Computed values

Task: estimate the r2SCAN meta-GGA result for Ni2 O6 Si1 [P-31m, #162].
Answer: largest principal effective mass of holes 2.53 m0, energy separation to the next band at the valence band maximum 0.56 eV, smallest separation ΔE_min to the next band for near-edge hole states 0.17 eV and energy separation between the VBM and the opposite-spin valence band edge 0.00 eV

Task: estimate the r2SCAN+U result for ilmenite-type MnTiO3.
Answer: largest principal effective mass of holes 9.22 m0, energy separation to the next band at the valence band maximum 0.26 eV, smallest separation ΔE_min to the next band for near-edge hole states 0.11 eV and energy separation between the VBM and the opposite-spin valence band edge 0.00 eV